First-principles data

At the HSE06+D3 level, spinel MnFe2O4 (remark: D3 may have made this false) shows a static dielectric constant of 17.1. In the lab, it shows a static permittivity of 15 (jacobsite, mineral, radio to microwave frequency). At the r²SCAN level, trigonal Cs3HF2 (P-3m1) shows a static dielectric constant of 8.5. At the r²SCAN level, trigonal KGeO6I (P312) ([1-100] axis strained uniaxially by +1.2%) shows a static dielectric constant of 7.0. At the r²SCAN level, hexagonal NdP3O9·3H2O (P-6) shows a static dielectric constant of 6.2. According to HSE06+D3, wurtzite InP (P63mc) has a static dielectric constant of 11.1. In the lab, InP (F-43m) shows a static permittivity of 12.56 (neither constant stress nor constant strain). At the GGA-PBEsol level, rhombohedral RbAsTe2 (R3m) (remark: doubtful) shows a static dielectric constant of 42.0. According to r²SCAN, monoclinic WTe3O12 (P2) has a static dielectric constant of 10.4. According to r²SCAN, matlockite-type SmOCl has a static dielectric constant of 14.1. According to r²SCANh, monoclinic wolframite ScNbO4 has a static dielectric constant of 23.9. According to r²SCAN, CaYCuSeS2 (Cmcm) has a static dielectric constant of 15.1. At the r²SCAN level, monoclinic ScGa7N8 (Cm) shows a static dielectric constant of 10.5. At the r²SCAN+U+rVV10 and HSE06 level, triclinic MnInF3 (P-1) shows a static dielectric constant of 13.3. At the r²SCAN level, cubic BAs (F-43m) shows a static dielectric constant of 9.4. At the BLYP level, NaCl shows a static dielectric constant of 7.2. In the lab, it shows a static permittivity of 5.9 (halite, at 1 MHz). At the r²SCAN+U and HSE06 level, triphylite (LiFePO4) shows a static dielectric constant of 8.2. According to GGA-PBEsol, ZnSe ([110] axis strained uniaxially by +0.75%) (remark: doubtful) has a static dielectric constant of 10.4. As measured, unstrained ZnSe (zincblende, F-43m) has a static permittivity of 9.2.